{"formula": "Rb6Ba2Pd intermetallic", "sg": "P-3m1, trigonal", "xc": "r²SCAN+rVV10", "a-axis plasma energy ħω_p [eV]": 3.45, "Drude plasma frequency for E ∥ b [eV]": 3.45, "plasma frequency for light polarized along c [eV]": 2.64, "largest principal plasma frequency [eV]": 3.45}
{"formula": "interface of In0.8125Al0.1875As0.5P0.5 with InP, (110) orientation, at the in-plane lattice constant of InP", "xc": "HSE06+SOC", "Ec(second layer) - Ec(first layer) [eV]": -0.034, "Ev(first layer) - Ev(second layer) [eV]": 0.172, "calculated band gap Eg of the first layer [eV]": 1.246, "calculated band gap Eg of the second layer [eV]": 1.384}
{"formula": "Sr4SbAsO", "sg": "I4mm, tetragonal", "case": "vacancy on the Sb sublattice (V_Sb)", "xc": "r²SCAN+rVV10 with HSE06 band edges", "zero-phonon line energy E_ZPL for capture of an electron by the defect with charge +2 [eV]": 1.15, "relaxation energy E_rel (electron capture, initial charge +2) [eV]": 0.30, "mean phonon energy ħω for electron capture at q = +2 [meV]": 25, "lower bound on the Huang–Rhys factor S for electron capture in charge state +2": 12.0, "classical activation energy for non-radiative electron capture by a centre of charge +2 [eV]": 0.60, "peak emission energy Eem for electron capture at charge +2 (if radiative) [eV]": 0.85}
{"formula": "MnFePtNi5 intermetallic", "sg": "Amm2, orthorhombic", "case": "lattice fixed to that of MnFeCoNi5", "xc": "DFT (r2SCAN)", "mean NN distance [Å]": 2.436, "avg. NN distance at the Pt site (12 neighbors) [Å]": 2.529}
{"formula": "Y2Au3Sn intermetallic", "sg": "Pmm2, orthorhombic", "xc": "DFT (r2SCAN)", "ε′(633 nm)": -0.32, "imaginary permittivity ε″ at 633 nm": 19}
{"formula": "Ba3Se2Po(10-10) slab", "sg": "P-3m1, trigonal", "case": "slab thickness = 16.4 Å", "xc": "hybrid DFT (HSE06)", "calculated electronic band gap [eV]": 1.85}
{"formula": "Cd2HgS2Se", "sg": "Imm2, orthorhombic", "xc": "r²SCAN+D3(BJ)", "formation energy from the elements [eV per atom]": -0.62}
{"formula": "HfCl4", "sg": "P2/c", "case": "at 300 K", "xc": "r²SCAN+rVV10", "cubic anharmonic force as a percentage of the harmonic force at classical thermal displacements": 19, "100 × τ_4ph⁻¹/τ_total⁻¹ for heat-carrying modes": 20, "tunnelling contribution as a percentage of thermal conductivity": 12}
{"formula": "Cu(H3PO4)2(H2PO4)2", "sg": "P-1", "xc": "hybrid DFT (HSE06)", "largest magnitude of the magnetisation integrated over one Cu-centred atomic sphere [Bohr magnetons]": 0.80}
{"formula": "ThHfO4 (thorium hafnium oxide)", "sg": "P2_1/c, monoclinic", "xc": "hybrid DFT (HSE06)", "formation energy from the elements [eV per atom]": -3.77}
{"formula": "MgPb3SnS5", "sg": "R3m", "xc": "DFT (r2SCAN)", "wavenumber of the lowest-lying optical phonon at the Brillouin zone centre (negative if imaginary) [cm-1]": 30.88}
{"formula": "SnGe3Se3Te", "sg": "Amm2, orthorhombic", "case": "(100) biaxial strain, ε = +2%", "xc": "hybrid DFT (HSE06)", "calculated lowest direct bandgap [eV]": 0.765, "median photon energy hν for optical transitions [eV]": 2.302, "strain energy [meV per atom]": 5.195, "mean in-plane stress σ∥ (positive = tensile) [GPa]": 1.683}
{"formula": "Ti3SnC (titanium tin carbide)", "sg": "Pm-3m, cubic", "xc": "hybrid DFT (HSE06)", "wavenumber of the lowest-lying optical phonon at the Brillouin zone centre (negative if imaginary) [cm-1]": 170.5}
{"formula": "CuPtAsS2", "sg": "Cmc2_1, orthorhombic", "case": "electrons", "xc": "HSE06+SOC", "thermopower at 600 K for a doping level of 1e+18 cm⁻³ [μV K⁻¹]": -356, "thermopower at 600 K for a doping level of 1e+19 cm⁻³ [μV K⁻¹]": -370, "thermopower at 600 K for a doping level of 1e+20 cm⁻³ [μV K⁻¹]": -208, "thermopower at 600 K for a doping level of 1e+21 cm⁻³ [μV K⁻¹]": -109}
{"formula": "MoPdNi2Ge2 (molybdenum palladium nickel germanide)", "sg": "P4mm, tetragonal", "xc": "AM05", "remark": "doubtful: the average over energy may be far from the value at the Fermi level itself, and can even change the other way", "DOS within ~0.4 eV of EF [states/eV per atom]": 0.791}
{"formula": "Ca2WInO6", "sg": "Fm-3m", "case": "at 2 GPa", "xc": "LAK", "calculated electronic band gap [eV]": 0.00}
{"formula": "lithium calcium phosphate (LiCaPO4)", "sg": "P31c, trigonal", "xc": "DFT (r2SCAN)", "centre wavenumber of the strongest Raman band [cm-1]": 977, "percent of the area under the Raman spectrum due to the strongest band": 19, "Raman efficiency dS/dΩ of the most intense line [×10⁻⁹ per cm per sr]": 20, "differential Raman cross section per unit volume summed over all lines [×10⁻⁹ per cm per sr]": 110, "directionally averaged high-frequency permittivity": 2.67}
{"formula": "KGeBrF2", "sg": "P2_1/m, monoclinic", "xc": "r²SCAN+rVV10", "E_hull [meV per atom]": 69, "atomization energy per atom [eV per atom]": 3.80, "density [g/cc]": 3.28}
{"formula": "Ba2PuTcO6 (barium plutonium technetium oxide)", "sg": "Fm-3m, cubic", "xc": "r²SCAN shifted to the HSE06 gap", "threshold energy for direct absorption of 10 per micrometer [eV]": 3.20, "direct absorption coefficient at 589 nm [per μm]": 0.00, "ideal solar cell efficiency η (thickness L = 0.5 μm, direct absorption) [%]": 7.1}
{"formula": "KCu2VSe4 (potassium copper vanadium selenide)", "sg": "Ama2, orthorhombic", "xc": "DFT (r2SCAN)", "maximum longitudinal piezoelectric coefficient e33* [C/m²]": 0.53, "abs(dh) [pC/N]": 3.0}
{"formula": "LaNi5Si2 (lanthanum nickel silicide)", "sg": "Immm, orthorhombic", "xc": "DFT (r2SCAN)", "La 5d contribution to N(EF) in states per eV per La atom": 0.42, "La 4f contribution to N(EF) in states per eV per La atom": 0.049, "Ni 3d contribution to N(EF) in states per eV per Ni atom": 0.50, "Si 3p contribution to N(EF) in states per eV per Si atom": 0.32}
{"formula": "BaLa4Au4", "sg": "Immm", "case": "(010) surface", "xc": "DFT (r2SCAN)", "E_vac − EF [eV]": 2.11}
{"formula": "Mg2Sn2As3P", "sg": "C2", "xc": "r²SCAN+SOC", "Seebeck coefficient along the most conductive principal axis at 600 K without doping [μV K⁻¹]": -521, "Seebeck coefficient along the most conductive principal axis at 900 K without doping [μV K⁻¹]": -333, "intrinsic Seebeck coefficient along the second most conductive axis at 600 K [μV K⁻¹]": -686, "intrinsic Seebeck coefficient along the second most conductive axis at 900 K [μV K⁻¹]": -430, "thermopower S at 600 K (undoped, direction of third-highest electrical conductivity) [μV K⁻¹]": -779, "thermopower S at 900 K (undoped, direction of third-highest electrical conductivity) [μV K⁻¹]": -474}
{"formula": "Cs2PdSe2 (cesium palladium selenide)", "sg": "P2_1/m, monoclinic", "xc": "r²SCAN+rVV10", "mean atomic volume [Å3/atom]": 35.8}
{"formula": "Ti3FeC4 (titanium iron carbide)", "sg": "Cmmm, orthorhombic", "case": "double counting: fixed, bands: pbesol, kelvin: 600", "xc": "PBEsol+DMFT at 600 K with a fixed double counting, paramagnetic", "band gap of the paramagnetic state from DMFT [eV]": 0.0, "m*/m_DFT from DMFT": 1.59, "electronic specific heat coefficient γ per formula unit from dynamical mean-field theory [mJ/(mol K²)]": 17.5, "largest dynamically screened local magnetic moment along a single axis in the paramagnetic phase (DMFT) [Bohr magnetons]": 0.76, "maximum DMFT instantaneous local moment √⟨m_z²⟩ [Bohr magnetons]": 1.85}
{"formula": "ZrZnSn2 intermetallic", "sg": "P4/mmm, tetragonal", "case": "lattice fixed to that of ZrZnAl2", "xc": "hybrid DFT (HSE06)", "remark": "without LO-TO splitting", "highest phonon wavenumber at q = 0 (without LO–TO splitting) [cm-1]": 275}
{"formula": "CsAuI2Br2", "sg": "P2_1/c, monoclinic", "xc": "r²SCAN+rVV10", "bromine 4p occupation number per atom": 5.4, "band center ε_4p − E_VBM of occupied Br states [eV]": -1.93}
{"formula": "Zr3Se (zirconium selenide)", "sg": "I-4, tetragonal", "xc": "DFT (r2SCAN)", "Zr 4d contribution to N(EF) in states per eV per Zr atom": 0.81, "Se 4p contribution to N(EF) in states per eV per Se atom": 0.076}
{"formula": "LiZrMn2Se6 (lithium zirconium manganese selenide)", "sg": "P-3m1, trigonal", "case": "neutral vacancy on the Se sublattice (V_Se) (next to 3 Mn), 30-atom simulation cell", "xc": "r²SCAN+rVV10", "avg. 1NN radial relaxation around the defect (+ outward, − inward) [Å]": 0.140, "greatest distance moved by any host atom [Å]": 0.149}
{"formula": "Lu3Co intermetallic", "sg": "Pnma, orthorhombic", "xc": "DFT (r2SCAN)", "lutetium 5d occupation number per atom": 2.1, "band center ε_5d − EF of occupied Lu states [eV]": -1.65, "lutetium 4f occupation number per atom": 14, "band center ε_4f − EF of occupied Lu states [eV]": -4.80, "cobalt 3d occupation number per atom": 8.0, "band center ε_3d − EF of occupied Co states [eV]": -1.63}
{"formula": "Ca2Sb (calcium antimonide)", "sg": "I4/mmm, tetragonal", "case": "electrons", "xc": "r²SCAN+SOC", "remark": "The undoped crystal's own electrons and holes change the coefficient by 10 μV/K or more up to 10¹⁹ per cm³ at 300 K, up to 10²⁰ at 600 K and up to 10²⁰ at 900 K, and the second set's often at heavier doping and lower temperature too. Those values hang on the gap, and on giving electrons and holes the same relaxation time. r2SCAN usually makes a gap too narrow. HSE06 gives these bands a gap of 0.43 eV", "thermopower at 900 K for a doping level of 1e+18 cm⁻³ [μV K⁻¹]": -84, "thermopower at 900 K for a doping level of 1e+19 cm⁻³ [μV K⁻¹]": -86, "thermopower at 900 K for a doping level of 1e+20 cm⁻³ [μV K⁻¹]": -100, "thermopower at 900 K for a doping level of 1e+21 cm⁻³ [μV K⁻¹]": -84}
{"formula": "YRh4In3 intermetallic", "sg": "R-3m, rhombohedral", "xc": "DFT (r2SCAN)", "compression modulus [GPa]": 154}